DFT results

SevenNet-0+D3(BJ) (machine-learned potential) predicts that Rb₂SrSnS₄ [I-42m] has an elastic modulus C11 of 42.08 GPa, an elastic modulus C12 of 6.31 GPa, an elastic modulus C13 of 11.47 GPa, an elastic modulus C33 of 61.26 GPa and an elastic modulus C44 of -1.65 GPa.
PET-MAD-S 1.6 (machine-learned potential) predicts that La₄Zn₂In [R-3m] has an elastic modulus C11 of 41.25 GPa, an elastic modulus C12 of 40.79 GPa, an elastic modulus C13 of 18.22 GPa, an elastic modulus C33 of 81.68 GPa and an elastic modulus C44 of 16.64 GPa.
PET-MAD-S 1.6 (machine-learned potential) gives RuPdAs [P4/nmm] an elastic modulus C11 of 207.9 GPa, an elastic modulus C12 of 98.25 GPa, an elastic modulus C13 of 134.5 GPa, an elastic modulus C33 of 285.7 GPa and an elastic modulus C44 of -57.75 GPa.
EAM (force field) predicts that Pt2CuAl2 [P3m1] has an elastic modulus C11 of 117.9 GPa, an elastic modulus C12 of 127.8 GPa, an elastic modulus C13 of 84.84 GPa, an elastic modulus C33 of 160.2 GPa and an elastic modulus C44 of 14.04 GPa.